Simulation summary

tetragonal Ga$_{4}$Rh$_{5}$Ti in P4/mmm was studied in PET-OMAD-S (machine-learned potential), where its volume of the unit cell (Z = 1) equals 135.7 Å³.
cubic MoO$_{3}$ was studied in DFT-PBE (remark: doubtful), where its volume of the unit cell equals 55.70 Å³ and its number of atoms in the cell equals 4.